Calculations on NaSbSTe in Pmm2 with rVV10 yield a cell volume of 330.6 Å³ and a number of atoms in the cell of 12.
Calculations on Br₆Cs₂PbPd in Fm3̄m with r²SCAN+rVV10 yield a volume of the conventional unit cell (40 atoms) of 1364 Å³.
Calculations on CrF₄Zn in P2₁/c with r²SCAN+U yield a unit cell volume of 146.2 Å³, a number of formula units Z of 2 and a volume per atom of 12.18 Å³.
With r2SCAN meta-GGA, we obtain for Ni₃Yb in R3̄m a cell volume V (hexagonal axes, 36 atoms) of 498.6 Å³.
Calculations on Cl₃Ta in C2/m with r²SCAN+rVV10 yield a conventional cell volume (16 atoms) of 368.0 Å³.
Calculations on Hf2SnSSe5 in Cm with PET-OMat-S+D3(BJ) (machine-learned potential) yield a conventional cell volume of 442.3 Å³ and a number of formula units Z of 2.
With r2SCAN meta-GGA, we obtain for Ag₃Ba₅CuNi in Cmc2₁ a cell volume V of 1374 Å³ and a number of atoms in the cell of 40.
Calculations on Cl₆Cs₂IrNa in Fm3̄m with r²SCAN+D3(BJ) yield a unit cell volume (Z = 4) of 1069 Å³ and a volume per atom of 26.73 Å³.
Calculations on Br₃H₃NP in Cm with r²SCAN+D3 yield a volume of the conventional unit cell (Z = 2) of 315.5 Å³.
With MACE-MPA-0 (machine-learned potential), we obtain for BK₃P₂ in C2/c a unit-cell volume (24 atoms) of 696.4 Å³.
Calculations on Fe₃Ge₆LuY₂ in Cmmm with GGA-PBE yield a unit cell volume of 826.1 Å³ and a number of atoms in the cell of 48.
With optB88-vdW, we obtain for S₂Sn in Pa3̄ a unit-cell volume (Z = 4) of 268.5 Å³ and a volume per atom of 22.37 Å³.